Calculated properties

Pd<sub>2</sub>Cu<sub>3</sub> (#123) / DFT-r2SCAN / volume of the conventional unit cell (10 atoms): 128.7 Å³
SrTi<sub>2</sub>Si<sub>2</sub> (#99) / DFT-PBE / volume of the conventional unit cell: 136.4 Å³ / number of atoms in the cell: 5
GdCo<sub>3</sub>Ni<sub>2</sub> (#191) / PET-OMat-S (machine-learned potential) / cell volume: 82.82 Å³ / number of formula units Z: 1 / volume per atom: 13.80 Å³
Ag<sub>3</sub>SeF<sub>2</sub> (#71) / DFT (LDA) / cell volume (Z = 2): 187.7 Å³ / volume per atom: 15.65 Å³
beta-NaFeO2-type ZnGeN<sub>2</sub> / DFT-PBE / unit cell volume (16 atoms): 187.9 Å³ / volume per atom: 11.74 Å³
CdZnTe<sub>2</sub> (#156) / DFT-PBEsol / cell volume V: 248.2 Å³ / number of formula units Z: 2
Ni<sub>4</sub>Fe<sub>2</sub>O<sub>11</sub> (#160) / r²SCAN+U / volume of the unit cell (hexagonal axes, Z = 3): 548.2 Å³ / volume per atom: 10.75 Å³
Zr<sub>4</sub>Pd<sub>5</sub>In (#123) / MACE-MPA-0 (machine-learned potential) / conventional cell volume: 189.2 Å³ / number of atoms in the cell: 10
full-Heusler MnCo<sub>2</sub>Si / DFT-PBEsol / volume of the conventional unit cell (Z = 4): 171.9 Å³
PbCu2SiSe2Te2 (C2) / r²SCAN+rVV10 / unit cell volume (16 atoms): 400.6 Å³
Mn2Fe2NiIrAl2 (P-4m2, No. 115) / DFT-r2SCAN / cell volume: 100.3 Å³ / number of formula units Z: 1
NaAlSe<sub>2</sub> (#140) / DFT-PBE / unit cell volume (16 atoms): 378.7 Å³
La<sub>3</sub>NbO<sub>7</sub> (#63) / DFT-PBEsol / unit cell volume: 642.4 Å³ / number of atoms in the cell: 44
HfZr<sub>4</sub>C<sub>4</sub> (#12) / DFT-r2SCAN / unit cell volume: 259.9 Å³ / number of formula units Z: 2
perovskite KMgF3 (Pm-3m) / RPBE / conventional cell volume (Z = 1): 70.85 Å³
W4Pt4Ag3Au (I4mm) / DFT-PBEsol / unit cell volume: 377.1 Å³ / number of atoms in the cell: 24
CuHgInTe<sub>3</sub> (#20) / DFT-HSE06 / volume of the conventional unit cell (Z = 4): 771.4 Å³ / volume per atom: 32.14 Å³
Ag<sub>8</sub>Pb (#139) / EAM (force field) / unit cell volume (Z = 2): 333.2 Å³
HfZr<sub>2</sub>NbO<sub>8</sub> (#115) / PET-OMAD-S (machine-learned potential) / volume of the unit cell: 130.0 Å³ / number of formula units Z: 1 / volume per atom: 10.84 Å³
HfSnO<sub>4</sub> (#88) / DFT-PBEsol / volume of the conventional unit cell: 269.6 Å³ / number of formula units Z: 4
Ba<sub>2</sub>GaGe (#38) / DFT-r2SCAN / unit cell volume: 277.3 Å³ / number of formula units Z: 2
Ti<sub>4</sub>Ru (#166) / SevenNet-0 (machine-learned potential) / unit cell volume (hexagonal axes): 241.8 Å³ / number of formula units Z: 3
Al<sub>6</sub>BSb<sub>7</sub> (#160) / DFT-PBEsol / volume of the unit cell (hexagonal axes, Z = 3): 1159 Å³
In3AlAsP3 (Pmm2) / DFT-PBEsol / unit cell volume: 197.4 Å³ / number of formula units Z: 1 / volume per atom: 24.67 Å³